Calculated properties

K2P3 in Fmmm by r²SCAN and r²SCAN+rVV10 → static dielectric constant κ 7.3